First-principles data

We ran SevenNet-l3i5 (machine-learned potential) on cubic SrZrO3 [Pm-3m] and found that its volume of the unit cell is 73.94 Å³, its number of formula units Z is 1 and its volume per atom is 14.79 Å³.

We ran PET-OMat-S (machine-learned potential) on MgTi2Rh3 [P4/mmm] and found that its volume of the unit cell is 90.81 Å³ and its number of formula units Z is 1.

We ran DFT-r2SCAN on La2Pt3Si [Pmm2] and found that its volume of the unit cell is 134.3 Å³ and its number of atoms in the cell is 6.

When rhombohedral Th₂Co₁₇ is calculated with DFT-r2SCAN, the volume of the unit cell (hexagonal axes) is 733.6 Å³, the number of formula units Z is 3 and the volume per atom is 12.87 Å³.

When W₂AlGaS₈ [Cm] is calculated with PET-OMat-S (machine-learned potential), the volume of the unit cell is 461.1 Å³ and the number of formula units Z is 2.

We ran DFT-PBEsol on CrMn₂Te₃ [C2/m] and found that its volume of the unit cell (Z = 4) is 503.7 Å³.

When Cs₃ZnCl₅ [I4/mcm] is calculated with DFT-r2SCAN, the volume of the unit cell is 1247 Å³, the number of formula units Z is 4 and the volume per atom is 34.64 Å³.

We ran PBE+D3(BJ) on Sn2GeTe3S2Se [P3m1] and found that its volume of the unit cell (Z = 1) is 223.9 Å³.

When VNiPd [Pmmn] is calculated with DFT-r2SCAN, the volume of the unit cell is 76.68 Å³ and the number of formula units Z is 2.

We ran DFT-r2SCAN on AgIn₄ [C2/m] and found that its volume of the unit cell (Z = 2) is 239.3 Å³.

When Y₃PSb₂ [Fmmm] is calculated with DFT-r2SCAN, the volume of the unit cell is 662.1 Å³ and the number of formula units Z is 4.

We ran DFT-PBEsol on AgAlO₂ [P3m1] and found that its volume of the unit cell (Z = 1) is 49.18 Å³.